First-principles data

According to r2SCAN+rVV10, C8H16N2O8S2 [P-1] has a molar heat capacity at constant volume at 50 K of 79 J/(mol K), a molar heat capacity at constant volume at 100 K of 173 J/(mol K), a molar heat capacity at constant volume at 200 K of 277 J/(mol K), a molar heat capacity at constant volume at 298 K of 360 J/(mol K), a molar heat capacity at constant volume at 600 K of 562 J/(mol K) and a molar heat capacity at constant volume at 1000 K of 702 J/(mol K).
At the r2SCAN, harmonic level, B15 Bi1 Cu16 Se32 [I-4] shows a band-edge frequency ratio f_upper/f_lower of the first phononic bandgap calculated with r2SCAN (1 if no gap exists) of 1.03, a vibrational zero-point energy at the r²SCAN level of 45.4 meV atom⁻¹ and a r2SCAN phonon entropy Sph(298 K) of 1850 J/(mol K).
At the DFT (r2SCAN) level, Cu3 Ni1 Pd2 [P-1] shows a distance to the convex hull of 68 meV atom⁻¹, an atomization energy per atom of 4.12 eV atom⁻¹, an electronic DOS g(EF) of 0.59 per eV per atom, an unenhanced Sommerfeld coefficient γ of 8.34 mJ/(mol K²) and a mass per unit volume of 10.17 g cm⁻³.
According to PBEsol+DMFT, Cd2 Co1 Cu3 Mg2 [P4mm] (SL with (m, n) = (1, 1)) has an electronic specific heat coefficient of 22.280 mJ/(mol K²).
At the r2SCAN, harmonic level, La1 O6 Sc1 Te1 [P-31c] shows a band-edge frequency ratio f_upper/f_lower of the first phononic bandgap calculated with r2SCAN (1 if no gap exists) of 1.08, a vibrational zero-point energy at the r²SCAN level of 67.9 meV atom⁻¹ and a r2SCAN phonon entropy Sph(298 K) of 175.5 J/(mol K).
According to PBEsol+DMFT, a two-dimensional crystal of S1 V2 [P4/nmm] (2L) has an electronic specific heat coefficient of 7.305 mJ/(mol K²).
According to DFT (PBEsol), As2 Cd1 K4 [R-3m] has a lowest zone-center optical phonon frequency (negative if imaginary) of 37.08 cm^-1, an average linear CTE at room temperature of 27.02 10⁻⁶/K, a linear thermal expansivity normal to the c-axis at room temperature of 35.44 10⁻⁶/K, a CTE ∥ c at room temperature of 10.18 10⁻⁶/K, a mode-averaged Grüneisen parameter at room temperature of 1.193 and an isobaric heat capacity Cp at room temperature of 175.49 J/(mol K).
According to DFT (r2SCAN), In1 Rh2 W1 [P4/mmm] has a distance to the convex hull of 64 meV atom⁻¹, an atomization energy per atom of 5.60 eV atom⁻¹, an electronic DOS g(EF) of 0.48 per eV per atom, an unenhanced Sommerfeld coefficient γ of 4.52 mJ/(mol K²), a mass per unit volume of 13.49 g cm⁻³ and a DFT+SOC formation energy of -0.285 eV atom⁻¹.